Formula & Symmetry & System & Method & Remark & Result & observed \\
\hline
BaIrO2 & Cmcm & +2% biaxial strain in (010), no Poisson relaxation & r²SCAN+SOC & - & average DOS within approximately ±0.2 eV of the Fermi level 0.419 states/eV per atom; direction-averaged in-plane stress σip (positive for tension) 3.662 GPa & - \\
ZrNi4Au4 & I4/mmm & fixed ZrPd4Au4 cell & LDA & - & average DOS within approximately ±0.2 eV of the Fermi level 0.601 states/eV per atom & - \\
In2S3 & Cmc21 & - & r²SCAN+rVV10 & - & averaged In self-IFC 142 N/m; averaged S self-IFC 125 N/m & - \\
double perovskite LiSr2ReO6 & Fm-3m & - & r²SCAN & - & highest nuclear quadrupole resonance frequency of oxygen 0.041 MHz & - \\
Cu2CdSnTe3Se & Cm & - & r²SCAN + SOC & The undoped crystal's own electrons and holes change the coefficient by 10 μV/K or more up to 10¹⁹ per cm³ at 300 K, up to 10²⁰ at 600 K and up to 10²⁰ at 900 K, and the second set's often at heavier doping and lower temperature too. Those values, of which some even have their sign reversed, hang on the gap, and on giving electrons and holes the same relaxation time. r2SCAN usually makes a gap too narrow. HSE06 gives these bands a gap of 0.51 eV & Seebeck coeff. (intrinsic, 3rd most conductive direction, 300 K) -102 μV/K; Seebeck coeff. (intrinsic, 3rd most conductive direction, 600 K) -85 μV/K; Seebeck coeff. (intrinsic, 3rd most conductive direction, 900 K) -74 μV/K & - \\
scheelite-type KReO4 & - & - & r²SCAN & - & rate of change of the band gap with pressure -39.9 meV/GPa; calculated ∂Eg/∂(ln V) 1.03 eV; calculated rate of change of the minimum vertical gap with the natural logarithm of volume 1.03 eV; bulk modulus B 25.8 GPa & bulk modulus 18 GPa \\
ordered AlSi0.25Ge0.75P & Cm & -2% (001) biaxial strain & GGA-PBEsol & - & mean atomic volume 20.5 A^3/atom & - \\
CdPdF6 & R-3 & holes & r²SCAN + SOC & The holes are so heavy that they may hop rather than move in bands, which the calculation assumes & 900 K Seebeck coefficient when doped to 1e+18 carriers per cubic centimeter 860 μV/K; 900 K Seebeck coefficient when doped to 1e+19 carriers per cubic centimeter 661 μV/K; 900 K Seebeck coefficient when doped to 1e+20 carriers per cubic centimeter 463 μV/K; 900 K Seebeck coefficient when doped to 1e+21 carriers per cubic centimeter 264 μV/K & - \\